At the r2SCAN+U level, SrBiMn2O6 in Cm shows a unit-cell volume of 234.4 Å³ and a number of formula units Z of 2. According to r²SCAN, ScFe2Co3 in P4/mmm has a unit cell volume (Z = 1) of 76.32 Å³. At the r2SCAN+rVV10 level, Si4GeSn3 in Amm2 shows a volume of the unit cell of 405.2 Å³ and a number of formula units Z of 2. According to r2SCAN+D3(BJ)-ATM+SOC, Fr2RbK3H6 in Cm has a unit cell volume of 632.7 Å³, a number of formula units Z of 2 and a volume per atom of 26.36 Å³. According to MS2, InGaNAs in R3m has a volume of the conventional unit cell (hexagonal axes) of 225.7 Å³, a number of formula units Z of 3 and a volume per atom of 18.81 Å³. At the rev-vdW-DF2 level, Mg2In2S3Te2 in P-3m1 shows a unit-cell volume of 236.3 Å³ and a number of formula units Z of 1. At the r2SCAN+U level, FeRuO4 in I4_1md shows a unit cell volume (Z = 4) of 252.5 Å³. At the r2SCAN+U level, SmMoO3 in R-3 shows a unit-cell volume (hexagonal axes) of 417.6 Å³ and a number of atoms in the cell of 30.